First-principles data

[r2SCAN+rVV10 shifted to the HSE06 gap] C14H8CuN6O2 (P-1): calculated E_onset − Eg = 0.79 eV, direct absorption edge (α = 10 μm⁻¹) = 3.48 eV, direct-transition absorption coefficient α(589 nm) = 0.00 per μm, photovoltaic efficiency limit of a 0.5 μm film from direct optical transitions = 4.2 %
[r²SCAN] Ti4Sn (Imma), (010) surface (remark: perhaps lowered by a distortion): surface energy γ = 1.77 J/m²
[r2SCAN+rVV10] amorphous 56.7HfO2–40.2BaO–3.1La2O3 (mol%) (remark: a learned potential made the glass): vibrational specific heat (harmonic, T = 100 K) = 0.142 kJ/(kg K), vibrational specific heat (harmonic, T = 150 K) = 0.196 kJ/(kg K), vibrational specific heat (harmonic, T = 200 K) = 0.234 kJ/(kg K), vibrational specific heat (harmonic, T = 250 K) = 0.262 kJ/(kg K), vibrational specific heat (harmonic, T = 300 K) = 0.281 kJ/(kg K), vibrational specific heat (harmonic, T = 400 K) = 0.306 kJ/(kg K)
[HSE] CaZn2(O2)(PO4)2 (C2/c): calculated smallest valence-to-conduction band separation at the same k-point = 3.45 eV
[r2SCAN+U] HfVF6 (hafnium vanadium fluoride) (C2/m), (11-1) face, top layer half a plane of F, then F, HfVF2, F, 2 F and F, from the bulk band edges: conduction band minimum below the vacuum level = 2.21 eV
[r²SCAN] intermetallic Ca2RhCu2 (Immm): orbital-resolved DOS at EF for Ca 3d (eV⁻¹ per Ca atom) = 0.26, orbital-resolved DOS at EF for Rh 4d (eV⁻¹ per Rh atom) = 0.56, orbital-resolved DOS at EF for Cu 3d (eV⁻¹ per Cu atom) = 0.11
[r²SCAN] Ta2W (I4/mmm) (remark: metallic, and in good metals electrons carry most of the heat): bulk modulus divided by modulus of rigidity = 3.75, longitudinal speed of sound = 4.25 km/s, transverse speed of sound = 1.89 km/s, average sound speed v_avg = 2.13 km/s, ΘD = 245 K, amorphous limit of the lattice thermal conductivity = 0.67 W/(m·K)
[r2SCAN+rVV10] Pt3Te8 (platinum telluride) (R-3): CIELAB lightness = 78, a* value = 3, b* value = 0.00, chroma (C*ab) = 3